Simulation summary

Calculations on Sr2SmCu2NbO8 (I4/mcm) with DFT-r2SCAN (remark: 4f levels left out) yield a distance to the convex hull of 0.0 meV/atom, a volumetric mass density of 6.42 g cm⁻³ and a μ_net without 4f moments of 0.00 μB per formula unit. Calculations on SrCaS2 (R-3m, rhombohedral) with r2SCAN+rVV10 yield a distance to the convex hull of 13 meV/atom, an atomization energy per atom of 5.05 eV per atom and a volumetric mass density of 3.19 g cm⁻³.